Computed values

crystal	space group	system	theory	remark	result
B3 C1 Sc2	Pmm2, #25	-	r2SCAN meta-GGA	-	calculated E_g 0.00 eV
strontium tellurate	Pbcn, #60	T/K = 300	r2SCAN meta-GGA	-	lattice thermal conductivity along the a axis 3.2 W m⁻¹ K⁻¹; LTC along the b-axis 1.8 W m⁻¹ K⁻¹; lattice part of the thermal conductivity along c 3.9 W m⁻¹ K⁻¹
WFe2Ni	I-4m2	(100) surface, 7.2 Å film	r²SCAN+rVV10	-	density of states within about 0.2 eV of the Fermi energy 0.799 states/eV per atom; spin polarization P close to the Fermi level -45.56 %; largest single-site spin moment (m_max) 3.077 Bohr magnetons
Br4 O1 Ta1 Tl1	C2, #5	-	r²SCAN+rVV10	-	Ta–O nearest-neighbor distance 1.85 Å; Ta–Br nearest-neighbor distance 2.54 Å; Tl–Br nearest-neighbor distance 3.31 Å
Bi25 Ga1 O39	P1, #1	-	r2SCAN meta-GGA	-	45 component of the elastic stiffness tensor in Voigt notation -10.4 GPa; 46 component of the elastic stiffness tensor in Voigt notation 0.1 GPa; 56 component of the elastic stiffness tensor in Voigt notation -1.1 GPa
Au1 Ca2 Zn5	Cmcm, #63	-	r2SCAN meta-GGA	-	Fermi-level density of states 0.43 per eV per atom
CuMoO3F2	P21/m	-	r2SCAN meta-GGA	-	B/G ratio 1.84; longitudinal speed of sound 5.39 km s⁻¹; S-wave velocity V_S 3.03 km s⁻¹; average sound speed v_avg 3.37 km s⁻¹; T_Debye 430 K; minimal lattice thermal conductivity (k_min) 1.2 W m⁻¹ K⁻¹
Ni3VO4(AsO4)	C2/m	-	r²SCAN+U	-	average volume per atom 10.6 A^3/atom
Ba1 La1 N1 O1	Pmc21, #26	-	r2SCAN meta-GGA	-	average volume per atom 24.2 A^3/atom
C1 Cl2 O2	C2/m, #12	-	r²SCAN+rVV10	-	calculated smallest direct band-gap energy E_g,dir 3.44 eV
Mn1 Te3 Y1	P21/m, #11	T/K = 300	r²SCAN+rVV10	metallic, and in good metals electrons carry most of the heat; the lattice part leaves out scattering by electrons, so may be too high	lattice contribution to the thermal conductivity 1.4 W m⁻¹ K⁻¹; phonon thermal conductivity of the isotopically pure crystal 1.4 W m⁻¹ K⁻¹; lattice thermal conductivity κ_L for 100 nm grains 1.1 W m⁻¹ K⁻¹; lattice heat diffusivity 1.0 mm²/s; C_V/V 1.43 MJ/(m³ K); mode-heat-capacity-weighted average anharmonic linewidth as a percentage of frequency 2.8
Fe2 Li1 O10 P3	P21/m, #11	-	HSE06 hybrid DFT	-	calculated smallest direct band-gap energy E_g,dir 4.07 eV